Simulation summary

Within r2SCAN with HSE06 band edges, an interstitial hydrogen atom in breyite (CaSiO3) (P-1) (in the growth that favours it most) is found to have a formation energy with Fermi level in mid gap of 1.25 eV.
Within r²SCAN, the (100) surface of Hf2Nb2C3 (C2/m) (ending in Hf over Nb and, on the other side, ending in C over Hf) is found to have a mean surface energy of 3.28 J/m² and a mean tensile surface stress averaged over directions of -0.3 N/m.